Within r2SCAN with HSE06 band edges, crystalline Ta3MoN4/HfO2, with 4.5 interfacial O atoms per nm² (remark: a learned potential made the glass; doubtful) is found to have a φ_Bp of 3.326 eV.